Calculated properties

Q: What does a model fitted to full electron-phonon transport (PBEsol, on bands fitted to HSE06's, with spin-orbit coupling) give for In2Al3Sb5 (C2) (carriers: electrons) (remark: not converged)?
A: The peak power factor with electrons is 110.0 μW/(cm K²).